[LMBJ] In₂Sc₃GaN₆ [Pm]: me* = 0.48 m₀
[r2SCAN] Ag2PdO2 [Immm]: arithmetic mean of the phonon frequencies = 226 cm⁻¹, Debye temperature ΘD based on the mean phonon frequency ⟨ω⟩ = 434 K, largest phonon band gap = 0 cm⁻¹, E_ZPE = 42.1 meV atom⁻¹, constant-volume specific heat capacity at 298 K = 0.308 kJ/(kg K)
[r2SCAN] Y₂ScIn₂ [P4/mbm]: ΔEf = -0.53 eV per atom
[HSE06] LaIrAl₃ [I4mm]: volume per atom = 20.2 Å³ per atom
[r2SCAN] Ba₂BiScO₅ [Cmc2₁] (remark: signs depend on the cell's orientation): second-order NLO tensor element d31 = -4.15 pm/V, second-order NLO tensor element d33 = 3.41 pm/V, second-order NLO tensor element d32 = -2.01 pm/V
[PBEsol] Cu3Au-type Ni₃Sn: minimum optical phonon frequency ω_min at the Γ point (imaginary modes negative) = 146.1 cm⁻¹
[r2SCAN] K₃Na(SeS)(CO₃) [P3m1]: density ρ = 2.33 g cm⁻³, decomposition energy (negative if stable) = 60 meV atom⁻¹, cohesive energy of the solid = 4.06 eV per atom
[r²SCAN+rVV10 with HSE06 band edges] AlN(112̄0) [P6₃mc]/ScAl₃N₄(010) [Cm] [wurtzite (11-20)] stack: valence band discontinuity ΔEv (positive if higher in AlN) = -0.11 eV, conduction band discontinuity ΔEc (positive if higher in AlN) = 0.50 eV